Computed values

compound; theory; remark; vibrational entropy at 300 K [k_B per atom]; zero-point energy [meV/atom]
glassy Si20.5Al11.6Ti3.2O64.7; r2SCAN+rVV10; a learned potential made the glass; 1.74; 97.7
Sb₃₃Se₅₂Sn₁₅ glass; r2SCAN+rVV10; a learned potential made the glass; 5.53; 20.5
glassy Al₁₃Ti₂₄Zr₆₃; r2SCAN; a learned potential made the glass; 4.28; 29.3
glassy B₁₅Fe₇₃Ta₁₂; r2SCAN; a learned potential made the glass; 3.31; 43.9
Se₂₆Si₂₃Te₅₁ glass; r2SCAN+rVV10; a learned potential made the glass; 5.05; 29.8
Ge₁₇Se₆₈Te₁₅ glass; r2SCAN+rVV10; a learned potential made the glass; 5.20; 25.4
P₅Se₄₃Te₅₂ glass; r2SCAN+rVV10; a learned potential made the glass; 5.75; 21.0
Hf₀.₄₃Y₀.₃₇La₀.₁₅Al₀.₀₅O₁.₇₁₅ glass; r2SCAN+rVV10; a learned potential made the glass; 2.60; 62.5